Simulation summary

ordered Ga₀.₅Al₀.₅Sb₀.₅As₀.₅ (R3m, no. 160) | DFT (PBE) | volume of the unit cell (hexagonal axes, 12 atoms): 321.3 Å³
MnP-type MoAs (Pnma) | r2SCAN meta-GGA | unit cell volume (Z = 4): 130.2 Å³
FeGa₇N (I4mm, no. 107) | DFT (PBEsol) | unit cell volume: 277.9 Å³ | number of formula units Z: 2
La2YbSi2 (P4/mbm) | r2SCAN meta-GGA | cell volume (Z = 2): 271.7 Å³
gamma-palladous chloride (P2₁/c, no. 14) | DFT-LDA | cell volume: 117.7 Å³ | number of atoms in the cell: 6 | volume per atom: 19.61 Å³
BaSe₂Zn (P4₂/m, no. 84) | HSE06 hybrid DFT | volume of the unit cell (8 atoms): 286.2 Å³
Ag₄Pd₃ (C2/m, no. 12) | r2SCAN meta-GGA | volume of the unit cell (14 atoms): 231.8 Å³
Ge₂PbSi (P3m1, no. 156) | PET-OMAD-S (machine-learned potential) | cell volume (8 atoms): 208.2 Å³ | volume per atom: 26.03 Å³
YSb (yttrium monoantimonide) (Immm, no. 71) | DFT (PBEsol) | volume of the conventional unit cell (4 atoms): 114.5 Å³
Tl3VSe2S2 (Fmm2) | MACE-MPA-0 (machine-learned potential) | volume of the unit cell (32 atoms): 912.1 Å³
Y2SiIBr (P3m1) | r2SCAN meta-GGA | unit-cell volume: 158.9 Å³ | number of formula units Z: 1
Al₃Cu₁₂Sn (P6̄m2, no. 187) | DFT (PBEsol) | unit cell volume (16 atoms): 200.9 Å³
MgTe (magnesium telluride) (Fm3̄m, no. 225) | r2SCAN meta-GGA | unit cell volume (Z = 4): 210.5 Å³ | volume per atom: 26.32 Å³
Co₃Mn₂RuSn₂ (Fmmm, no. 69) | DFT (PBEsol) | volume of the unit cell: 430.7 Å³ | number of formula units Z: 4
LuPd3 (Pm-3m) | DFT (PBEsol) | cell volume: 64.98 Å³ | number of atoms in the cell: 4
SrBaNBr (R-3m) | DFT (PBEsol) | unit cell volume (hexagonal axes): 620.7 Å³ | number of formula units Z: 6
InMnPd₆ (P4/mmm, no. 123) | SevenNet-0 (machine-learned potential) | unit cell volume: 127.4 Å³ | number of atoms in the cell: 8
Cl₄Cs₂RbTl (I4/mmm, no. 139) | r2SCAN+D3(BJ)-ATM | volume of the unit cell (Z = 2): 613.0 Å³
Ge₄IrPd₂ (P1̄, no. 2) | DFT (PBEsol) (remark: doubtful: it relaxed to a cell whose proportions differ from the given one's by over 8%) | volume of the conventional unit cell (Z = 1): 113.5 Å³
FeO₃Rh (P6₃/mmc, no. 194) | HSE06 hybrid DFT | cell volume: 106.5 Å³ | number of formula units Z: 2
stannite-type CZGeSe | r2SCAN meta-GGA | unit cell volume (16 atoms): 348.6 Å³
Bi₄MnO₈ (P6₃mc, no. 186) | PBE+U | unit cell volume (26 atoms): 441.5 Å³
AlFe₂Ir (P4/mmm, no. 123) | DFT (PBEsol) | conventional cell volume: 49.31 Å³ | number of atoms in the cell: 4
SSeSn₃Te (I4mm, no. 107) | DFT (PBEsol) | volume of the unit cell: 328.3 Å³ | number of atoms in the cell: 12 | volume per atom: 27.36 Å³
Y3PdIn5 (P-62m) | HSE06 hybrid DFT | volume of the unit cell: 216.0 Å³ | number of atoms in the cell: 9
AgVO₃ (silver vanadium trioxide) (R32, no. 155) | DFT (PBE) | unit cell volume (hexagonal axes, Z = 9): 2704 Å³
Ir₃Pd (Pmmn, no. 59) | HSEsol | conventional cell volume: 111.3 Å³ | number of formula units Z: 2
LiBO₂ (lithium metaborate) (P4̄m2, no. 115) | r2SCAN meta-GGA | conventional cell volume: 28.12 Å³ | number of atoms in the cell: 4 | volume per atom: 7.030 Å³
Bi₂InOSc (P4/mmm, no. 123) | r2SCAN meta-GGA | unit cell volume: 118.0 Å³ | number of atoms in the cell: 5
Hf₂N (dihafnium nitride) (R3̄m, no. 166) | DFT-LDA | unit cell volume (hexagonal axes): 131.7 Å³ | number of atoms in the cell: 9
O₈Si₃Sn (Immm, no. 71) | DFT (PBEsol) | unit cell volume: 214.6 Å³ | number of formula units Z: 2
PbMn5S6 (P3m1) | PET-OMat-S (machine-learned potential) | unit cell volume: 290.2 Å³ | number of atoms in the cell: 12 | volume per atom: 24.18 Å³